Simulation summary

When trigonal Ag14Li3IBr18 (No. 157) is calculated with r2SCAN+D4, the density is 5.02 g/cm³ and the energy above competing phases is 92 meV/atom. When amorphous Hf74Si19Al7 oxide is calculated with r2SCAN+rVV10 (remark: a learned potential made the glass), the density is 7.47 g/cm³. We ran r²SCAN on tetragonal Th2SbN2 (No. 139) and found that its density is 8.94 g/cm³, its energy above competing phases is -28 meV/atom, its cohesive energy is 6.55 eV/atom and its states at Fermi level is 0.18 per eV per atom. Experiment gives Th2SbN2 (I4/mmm) a density of 9.17 g/cm³ (U2N2Sb type, X-ray density). We ran r²SCAN on Pt5HgP (P4/mmm) and found that its density is 18.00 g/cm³, its energy above competing phases is -5 meV/atom, its cohesive energy is 4.86 eV/atom and its states at Fermi level is 0.39 per eV per atom. We ran r²SCAN on monoclinic La6O10 (No. 12) and found that its density is 6.42 g/cm³ and its cohesive energy is 6.73 eV/atom. When CdIn2HfO6 (R3) is calculated with r²SCAN, the density is 7.915 g/cm³, the mean distance to the nearest neighbour is 2.103 Å, the lattice constant a is 5.526 Å, the lattice constant c is 14.68 Å and the mean distance from the Hf site to its 6 nearest neighbours is 2.104 Å. When amorphous Al48Ge40Zr12 oxide is calculated with r2SCAN+rVV10 (remark: a learned potential made the glass), the density is 4.124 g/cm³, the Young's modulus is 123.217 GPa, the mean coordination of the cations is 4.845, the mean bond length is 1.863 Å and the formation energy is -2.626 eV/atom. We ran r2SCAN+rVV10 on amorphous germanium-sulfur (16 at.% Ge and 84 at.% S) (remark: a learned potential made the glass) and found that its density is 2.33 g/cm³. When hexagonal Bi5Ti3Cs (No. 191) is calculated with r2SCAN+rVV10, the density is 8.07 g/cm³, the energy above competing phases is -46 meV/atom, the cohesive energy is 3.53 eV/atom and the states at Fermi level is 0.51 per eV per atom. When orthorhombic Ga4Mg2Sm (No. 71) is calculated with r²SCAN, the density is 5.46 g/cm³, the energy above competing phases is 4 meV/atom and the states at Fermi level is 0.33 per eV per atom. We ran r²SCAN on orthorhombic AlIn2 (No. 71) and found that its density is 6.14 g/cm³, its energy above competing phases is 165 meV/atom, its cohesive energy is 2.63 eV/atom and its states at Fermi level is 0.44 per eV per atom. We ran r2SCAN+rVV10 on monoclinic SnF2 (tin difluoride) (No. 9) (remark: elastically unstable) and found that its density is 5.08 g/cm³. In experiments on SnF2 (monoclinic, C2/c), the density is 4.87 g/cm³ (single crystal).